First-principles data

DFT-r2SCAN predicts that LaF3 (P63/mmc) has a volume of the unit cell (Z = 2) of 110.0 Å³. r2SCAN+rVV10 predicts that zinc-blende CdS (F-43m) has a volume of the unit cell (8 atoms) of 200.0 Å³. DFT (LDA) gives cubic HfO2 (Fm-3m) a volume of the unit cell of 123.9 Å³ and a number of formula units Z of 4. DFT-r2SCAN predicts that Co2 Si3 V1 (No. 115) has a volume of the unit cell (Z = 1) of 77.24 Å³ and a volume per atom of 12.87 Å³. MACE-MPA-0 (machine-learned potential) gives calcite CaCO3 a volume of the unit cell (hexagonal axes) of 378.5 Å³, a number of formula units Z of 6 and a volume per atom of 12.62 Å³. DFT-r2SCAN predicts that Ni4 Ti1 (No. 87) has a volume of the unit cell of 112.9 Å³ and a number of atoms in the cell of 10. DFT-HSE06 predicts that Al1 Ba2 O6 Ta1 (No. 225) has a volume of the unit cell (Z = 4) of 503.7 Å³. r2SCAN+rVV10 predicts that Ag3 Nb1 S2 Te2 (No. 35) has a volume of the unit cell (16 atoms) of 465.0 Å³. r2SCAN+rVV10 predicts that Ta3AsS6 (P6322) has a volume of the unit cell of 372.4 Å³ and a number of atoms in the cell of 20. rVV10 predicts that B1 N1 (No. 187) has a volume of the unit cell of 36.21 Å³, a number of atoms in the cell of 4 and a volume per atom of 9.053 Å³. DFT-r2SCAN predicts that Ag1 B1 Ti1 (No. 63) has a volume of the unit cell of 151.1 Å³ and a number of atoms in the cell of 12. PET-MAD-S 1.6 (machine-learned potential) gives Te2 Zr1 (No. 12) a volume of the unit cell (12 atoms) of 330.3 Å³. DFT-PBEsol gives Li (No. 229) a volume of the unit cell (2 atoms) of 40.88 Å³. DFT-PBEsol predicts that Ni1 W1 (No. 123) has a volume of the unit cell (2 atoms) of 25.93 Å³. DFT-r2SCAN predicts that Ba1 Nb2 O8 Sn1 (No. 12) has a volume of the unit cell of 415.4 Å³ and a number of formula units Z of 2. DFT-r2SCAN predicts that Lu1 P1 Pt1 (No. 187) has a volume of the unit cell of 54.66 Å³ and a number of atoms in the cell of 3. DFT-PBE gives Al2 P1 Sb1 (No. 160) a volume of the unit cell (hexagonal axes, 12 atoms) of 302.8 Å³. DFT-PBEsol gives Ag1 Be71 (No. 189) a volume of the unit cell (Z = 1) of 576.7 Å³. DFT-PBEsol predicts that C1 Ta1 (No. 189) has a volume of the unit cell of 71.32 Å³ and a number of atoms in the cell of 6. DFT-r2SCAN predicts that Ca5 F1 P3 (No. 193) has a volume of the unit cell (Z = 2) of 382.5 Å³ and a volume per atom of 21.25 Å³. DFT-r2SCAN predicts that spinel MgIn2O4 (Fd-3m) has a volume of the unit cell (Z = 8) of 715.1 Å³. sX-LDA predicts that Ca1 Li2 O4 Ti1 (No. 121) has a volume of the unit cell of 164.7 Å³ and a number of formula units Z of 2. DFT-PBEsol gives Ag2InGa (P4/mmm) a volume of the unit cell (4 atoms) of 73.00 Å³. DFT-PBE predicts that As5 Hf5 O2 (No. 12) has a volume of the unit cell of 420.0 Å³ and a number of atoms in the cell of 24. rev-vdW-DF2 gives N1 Pa1 (No. 186) a volume of the unit cell (Z = 2) of 72.98 Å³. r2SCAN+rVV10 gives Cs2 H4 Mg1 (No. 62) a volume of the unit cell of 630.0 Å³ and a number of formula units Z of 4. DFT-r2SCAN gives Tl3SrCd2F9 (P-3m1) a volume of the unit cell (15 atoms) of 277.8 Å³. r2SCAN+D4 predicts that InGaSeTe (Pm) has a volume of the unit cell of 241.1 Å³, a number of formula units Z of 2 and a volume per atom of 30.13 Å³. r2SCAN+SOC predicts that L12 YPd3 (Pm-3m) has a volume of the unit cell (Z = 1) of 68.66 Å³. SevenNet-l3i5 (machine-learned potential) gives Ni4Pt2Si3 (Amm2) a volume of the unit cell of 232.0 Å³, a number of formula units Z of 2 and a volume per atom of 12.89 Å³. rev-vdW-DF2 predicts that B7 Ga1 N4 P4 (No. 25) has a volume of the unit cell (Z = 1) of 203.4 Å³. DFT-PBE predicts that LaB6 (Pm-3m) has a volume of the unit cell of 71.70 Å³ and a number of atoms in the cell of 7.